Computed values

[PET-MAD-S 1.6 (machine-learned potential)] Al4NP2As (Pm): isotropic shear modulus μ (Hill approximation) = 54.12 GPa, VRH-averaged elastic modulus E = 136.1 GPa, Poisson's ratio (Voigt–Reuss–Hill average) = 0.257, Vickers hardness (empirical model) = 8.172 GPa, vL (polycrystal) = 7.463 km s⁻¹, polycrystalline shear wave velocity = 4.266 km s⁻¹
[r²SCAN+rVV10] (100)-oriented HfZrSe₄ surface (No. 12), outermost layer 2 Se, subsurface HfZr: cleavage energy Ecl = 17.8 meV Å⁻², isotropic surface stress f (tensile positive) = 0.0 N/m
[r²SCAN] Ba₂NbWN₅ (No. 36): B/G ratio = 2.47, longitudinal elastic wave velocity (vl) = 4.51 km s⁻¹, transverse acoustic velocity = 2.31 km s⁻¹, average acoustic velocity = 2.59 km s⁻¹, Debye temperature (ΘD) = 301 K, theoretical minimum κL = 0.77 W/m-K
[r²SCAN] Nb₁₂CuSn₃ (No. 47): Vzz(Cu) = -0.68 ×10²¹ V/m², asymmetry parameter η of the Cu EFG tensor = 0.68, absolute value of the nuclear quadrupole coupling constant of copper = 3.64 MHz, highest-frequency Cu NQR line = 1.96 MHz